{"compound": "TiV5Sn2", "space_group": "P-4m2", "method": "r²SCAN + SOC", "magneto-crystalline anisotropy energy density K_MCA [MJ/m³]": 0.16, "E_MAE [meV per magnetic atom]": 0.026, "spin-only saturation magnetization μ₀M_s [T]": 0.08}
{"compound": "monoclinic Cu2Pd6Mn", "space_group": "C2/m", "method": "r²SCAN + SOC", "magneto-crystalline anisotropy energy density K_MCA [MJ/m³]": 0.29, "E_MAE [meV per magnetic atom]": 0.23, "magnetic hardness parameter √(K/(μ₀M_s²))": 1.26, "BH_max limit [kJ/m³]": 45, "spin-only saturation magnetization μ₀M_s [T]": 0.48}
{"compound": "triclinic Pt2IrNi8", "space_group": "P-1", "method": "r²SCAN + SOC", "magneto-crystalline anisotropy energy density K_MCA [MJ/m³]": 5.21, "E_MAE [meV per magnetic atom]": 0.47, "magnetocrystalline anisotropy field μ₀H_A [T]": 18, "magnetic hardness parameter √(K/(μ₀M_s²))": 3.60, "BH_max limit [kJ/m³]": 100, "spin-only saturation magnetization μ₀M_s [T]": 0.71}
{"compound": "monoclinic WMn2MgO6", "space_group": "P21/c", "method": "r²SCAN + SOC", "magneto-crystalline anisotropy energy density K_MCA [MJ/m³]": 0.25, "E_MAE [meV per magnetic atom]": 0.084}